Computed values

tetragonal La2Pd3PtP4 (space group P-4m2)
functional: r2SCAN
mean La Bader volume: 20.3 Å3
mean Pd Bader volume: 17.2 Å3
mean Pt Bader volume: 20.2 Å3
mean P Bader volume: 17.0 Å3

Sr3NiAs2 (space group Pnma)
functional: r2SCAN+rVV10
mean Sr Bader volume: 20.9 Å3
mean Ni Bader volume: 20.3 Å3
mean As Bader volume: 37.6 Å3

hexagonal Fe2Ga (space group P6_3/mmc)
functional: r2SCAN
mean Fe Bader volume: 12.1 Å3
mean Ga Bader volume: 13.6 Å3

Nb3VRu (space group C2/m)
functional: r2SCAN
mean Nb Bader volume: 16.2 Å3
mean V Bader volume: 12.6 Å3
mean Ru Bader volume: 19.6 Å3

orthorhombic Y6Mg5Zn (space group Cmmm)
functional: r2SCAN
mean Y Bader volume: 22.6 Å3
mean Mg Bader volume: 30.2 Å3
mean Zn Bader volume: 35.4 Å3

orthorhombic RaLa3Ni2O8 (space group Amm2)
functional: r2SCAN+U
mean Ra Bader volume: 23.0 Å3
mean La Bader volume: 18.3 Å3
mean Ni Bader volume: 7.9 Å3
mean O Bader volume: 12.6 Å3

trigonal CoPdIrO6 (space group P-31c)
functional: r2SCAN+U
mean Co Bader volume: 9.1 Å3
mean Pd Bader volume: 10.7 Å3
mean Ir Bader volume: 10.6 Å3
mean O Bader volume: 11.0 Å3

triclinic RhSi4P4 (space group P1)
functional: r2SCAN
mean Rh Bader volume: 18.3 Å3
mean Si Bader volume: 10.5 Å3
mean P Bader volume: 23.1 Å3

triclinic CsPuH2Cl8 (space group P-1)
functional: r2SCAN+rVV10
mean Cs Bader volume: 37.0 Å3
mean Pu Bader volume: 16.5 Å3
mean H Bader volume: 4.0 Å3
mean Cl Bader volume: 31.6 Å3

Mg3ScS4 (space group I4/mmm)
functional: r2SCAN
mean Mg Bader volume: 5.6 Å3
mean Sc Bader volume: 11.1 Å3
mean S Bader volume: 28.5 Å3

Ho6CoTe2 (space group P-62m)
functional: r2SCAN+rVV10
mean Ho Bader volume: 21.2 Å3
mean Co Bader volume: 28.3 Å3
mean Te Bader volume: 36.4 Å3

tetragonal ThNCl (space group P4/nmm)
functional: r2SCAN
mean Th Bader volume: 19.6 Å3
mean N Bader volume: 13.3 Å3
mean Cl Bader volume: 25.8 Å3

Sc12C5O (space group C2/m)
functional: r2SCAN
mean Sc Bader volume: 16.7 Å3
mean C Bader volume: 19.0 Å3
mean O Bader volume: 13.4 Å3

triclinic CuAsO2 (space group P-1)
functional: r2SCAN+rVV10
mean Cu Bader volume: 14.8 Å3
mean As Bader volume: 14.8 Å3
mean O Bader volume: 12.5 Å3

triclinic C12H10CuIN4 (space group P-1)
functional: r2SCAN+rVV10
mean Cu Bader volume: 16.9 Å3
mean C Bader volume: 10.1 Å3
mean N Bader volume: 12.1 Å3
mean H Bader volume: 6.1 Å3
mean I Bader volume: 54.5 Å3

monoclinic MnF3·3H2O (space group P2_1/c)
functional: r2SCAN+U+rVV10
mean Mn Bader volume: 7.6 Å3
mean O Bader volume: 17.7 Å3
mean H Bader volume: 1.6 Å3
mean F Bader volume: 15.6 Å3

tetragonal InZrTe (space group P4/nmm)
functional: r2SCAN
mean In Bader volume: 24.6 Å3
mean Zr Bader volume: 16.4 Å3
mean Te Bader volume: 31.9 Å3

ZrAu4 (space group Pnma)
functional: r2SCAN
mean Zr Bader volume: 12.8 Å3
mean Au Bader volume: 19.4 Å3

orthorhombic RbAu2SbSe4 (space group I222)
functional: r2SCAN+rVV10
mean Rb Bader volume: 28.8 Å3
mean Au Bader volume: 28.5 Å3
mean Sb Bader volume: 21.9 Å3
mean Se Bader volume: 33.4 Å3

tetragonal VRuRh6 (space group P4/mmm)
functional: r2SCAN
mean V Bader volume: 9.2 Å3
mean Ru Bader volume: 13.5 Å3
mean Rh Bader volume: 14.4 Å3

triclinic C34H30N4S2 (space group P-1)
functional: r2SCAN+rVV10
mean C Bader volume: 9.5 Å3
mean H Bader volume: 6.7 Å3
mean N Bader volume: 21.9 Å3
mean S Bader volume: 23.5 Å3

La3Co3Al (space group Cmcm)
functional: r2SCAN
mean La Bader volume: 24.8 Å3
mean Co Bader volume: 20.9 Å3
mean Al Bader volume: 17.2 Å3

rhombohedral BaCuF6 (space group R-3m)
functional: r2SCAN
mean Ba Bader volume: 24.8 Å3
mean Cu Bader volume: 6.2 Å3
mean F Bader volume: 13.2 Å3

tetragonal Mg2SiO4 (space group I-42d)
functional: r2SCAN
mean Mg Bader volume: 5.0 Å3
mean Si Bader volume: 2.7 Å3
mean O Bader volume: 16.2 Å3

monoclinic U2(PO4)3 (space group Cc)
functional: r2SCAN+U
mean U Bader volume: 16.7 Å3
mean P Bader volume: 2.8 Å3
mean O Bader volume: 17.8 Å3

orthorhombic NaZnF3 (space group Pnma)
functional: r2SCAN
mean Na Bader volume: 8.1 Å3
mean Zn Bader volume: 8.4 Å3
mean F Bader volume: 13.8 Å3

PdCrSnO6 (space group P42nm)
functional: r2SCAN
mean Pd Bader volume: 10.9 Å3
mean Cr Bader volume: 6.9 Å3
mean Sn Bader volume: 9.7 Å3
mean O Bader volume: 11.5 Å3

tetragonal CaCd2F6 (space group P4_2/mnm)
functional: r2SCAN
mean Ca Bader volume: 11.9 Å3
mean Cd Bader volume: 14.7 Å3
mean F Bader volume: 16.3 Å3

Nd2Ni12As7 (space group P-6)
functional: r2SCAN
mean Nd Bader volume: 17.9 Å3
mean Ni Bader volume: 11.7 Å3
mean As Bader volume: 16.6 Å3

tetragonal VRh6Pd (space group P4/mmm)
functional: r2SCAN
mean V Bader volume: 8.9 Å3
mean Rh Bader volume: 14.5 Å3
mean Pd Bader volume: 14.1 Å3

rhombohedral Na3Mn3CrSe8 (space group R-3m)
functional: r2SCAN
mean Na Bader volume: 9.8 Å3
mean Mn Bader volume: 10.9 Å3
mean Cr Bader volume: 10.6 Å3
mean Se Bader volume: 32.3 Å3

orthorhombic Au4Zn2Ga (space group Cmcm)
functional: r2SCAN
mean Au Bader volume: 20.4 Å3
mean Zn Bader volume: 11.2 Å3
mean Ga Bader volume: 13.6 Å3